## NiSi2P3 in No. 44, +3% [100] uniaxial strain, lateral dimensions fixed
PBEsol+DMFT results
largest paramagnetic-state d-shell local moment at long times: 0.121 μ_B
largest instantaneous d-shell magnetic moment: 0.993 μ_B
quasiparticle mass enhancement 1/Z: 1.317

## Mo4Pt in R-3m
PET-MAD-S 1.6 (machine-learned potential) results
average volume per atom: 16 A^3/atom

## NiIn2SnTe in P4/mmm
r²SCAN+rVV10 results
bulk modulus B: 66 GPa

## NbMnAl in P63/mmc, spins alternating (0001) planes
DFT (r2SCAN) results
average volume per atom: 16 A^3/atom